Simulation summary

Compound, Symmetry, System, Functional, Remark, Formation energy for EF in the middle of the band gap [eV]
Cs5Nb2S4Cl9, "Immm, orthorhombic", "S vacancy, optimal growth conditions for forming the defect", r2SCAN+rVV10 with HSE06 band edges, -, 0.19
C6H4Ag2N8, "Pna21, orthorhombic", "P substituting for N, Wyckoff position 4a at (0.15, 0.28, 0.47), chemical potentials set by the host's decomposition phases", r2SCAN+rVV10 with HSE06 band edges, -, 1.16
Zn2TeS, "Cm, monoclinic", "F substituting for S, 2a position (0.92, 0, 0.28), optimal growth conditions for forming this defect", r2SCAN with HSE06 band edges, -, 1.21
Ca2Hf7O16, "R-3, rhombohedral", "La substituting for Ca, optimal growth conditions for forming the defect", r2SCAN with HSE06 band edges, -, -1.49
SrCa(CO3)2, "Pmc21, orthorhombic", "F substituting for O, 2b (0.5 0.15 0.88), allowed μi giving the lowest defect E_form", r2SCAN with HSE06 band edges, -, 2.37
PdGeS3, C2/m, "F on S's site, site 4i at 0.13 0 0.97, in the growth that favours it most", r2SCAN+rVV10 with HSE06 band edges, -, 1.28
TiSn7O16, "Immm, orthorhombic", "Sn vacancy, 4i site at (0, 0, 0.25), under the growth conditions most favorable for the defect", r2SCAN with HSE06 band edges, -, 8.20
α-GeTe, -, "Hf substituting for Ge, optimal growth conditions for forming the defect", r2SCAN+rVV10 with HSE06 band edges, further charges may be stable, 1.90
Ba2TiO4, P21/c, "Ba vacancy, site 4e at 0.31 0.16 0.07, in the growth that favours it most", r2SCAN with HSE06 band edges, further charges may be stable, 0.23
Mg2Pt3O8, C2/m, "Pt vacancy, site 2a at 0 0 0, in equilibrium with the phases into which the crystal would decompose", r2SCAN with HSE06 band edges, further charges may be stable, 1.92
Ca4TiN4, "P-1, triclinic", "Co substituting for Ti, optimal growth conditions for forming the defect", r2SCAN with HSE06 band edges, -, 1.42
Ga4AlSb5, "R3m, rhombohedral", "Ga interstitial, optimal growth conditions for forming the defect", r2SCAN+rVV10 with HSE06 band edges, further charges may be stable, 1.91
BaCa2MgSi2O8, "P-3, trigonal", "Li substituting for Mg, optimal growth conditions for forming the defect", r2SCAN with HSE06 band edges, further charges may be stable, -0.64
BaCu2GeSe4, "P3121, trigonal", "N substituting for Se, Wyckoff 6c, x = 0.11, y = 0.77, z = 0.5, in the chemical potential limit that most favors the defect", r2SCAN+rVV10 with HSE06 band edges, -, 2.48
chalcopyrite CuInTe2, -, "N substituting for Te, optimal growth conditions for forming the defect", r2SCAN+rVV10 with HSE06 band edges, -, 2.60
Ba2InSbSe5, "Cmc21, orthorhombic", "In vacancy, optimal growth conditions for forming the defect", r2SCAN+rVV10 with HSE06 band edges, "further charges may be stable; By its imaginary polar vibration the perfect crystal would distort at 0 K, and these numbers are for the undistorted form", 0.55
Nb3Sb2Te5, "I-43m, cubic", "Se substituting for Te, Wyckoff 8c, x = 0.34, y = 0.34, z = 0.34, in the chemical potential limit that most favors the defect", r2SCAN with HSE06 band edges, -, 0.48
NaSmSe2, "R-3m, rhombohedral", "Mg substituting for Na, optimal growth conditions for forming the defect", r2SCAN+rVV10 with HSE06 band edges, -, -0.54
Pt2SnS6, "C2/m, monoclinic", "Cl substituting for S, 4i site at (0.33, 0, 0.9), under the growth conditions most favorable for the defect", r2SCAN+rVV10 with HSE06 band edges, further charges may be stable, 0.61
Ba3SnP3, "P21/c, monoclinic", "Sn vacancy, optimal growth conditions for forming the defect", r2SCAN+rVV10 with HSE06 band edges, further charges may be stable, 1.86
BiAsO4, P21/c, "Mo on As's site, in the growth that favours it most", r2SCAN with HSE06 band edges, -, -0.15
Cu2GeS3, "Imm2, orthorhombic", "Al substituting for Ge, optimal growth conditions for forming the defect", r2SCAN with HSE06 band edges, -, 0.40
chalcopyrite CdSiAs2, -, "In substituting for Cd, optimal growth conditions for forming the defect", r2SCAN with HSE06 band edges, further charges may be stable, 0.34
Cu3PSe2S2, "Pmn21, orthorhombic", "interstitial H atom, optimal growth conditions for forming the defect", r2SCAN with HSE06 band edges, -, 1.71
MgCd3Te4, "I-42m, tetragonal", "Mg-on-Cd antisite, 2b (0 0 0.5), allowed μi giving the lowest defect E_form", r2SCAN+rVV10 with HSE06 band edges, -, -0.01
SbP5O14, "Pnma, orthorhombic", "S substituting for O, 8d site (0.01, 0.63, 0.16), growth conditions most favorable to the defect", r2SCAN with HSE06 band edges, further charges may be stable, 0.61
AuSbO3, "C2/m, monoclinic", "Sb vacancy, equilibrated with the crystal's decomposition phases", r2SCAN with HSE06 band edges, "further charges may be stable; The perfect crystal gains by a distortion that a defect or a carrier set off in another calculation, so it is probably unstable at 0 K, and these numbers are for the undistorted form", 5.06
sinoite (Si2ON2), -, "Co substituting for Si, optimal growth conditions for forming the defect", r2SCAN with HSE06 band edges, -, 3.34
Zn2SnSiP4, "I-4, tetragonal", "O substituting for P, optimal growth conditions for forming the defect", r2SCAN with HSE06 band edges, further charges may be stable, 2.31
rock-salt BaS, Fm-3m, "interstitial S, in the growth that favours it most", r2SCAN+rVV10 with HSE06 band edges, further charges may be stable, 1.36
spinel ZnGa2O4, Fd-3m, "Zn on Ga's site, in the growth that favours it most", r2SCAN with HSE06 band edges, further charges may be stable, 0.92
h-BN, -, "As substituting for N, optimal growth conditions for forming the defect", r2SCAN+rVV10 with HSE06 band edges, further charges may be stable, 4.19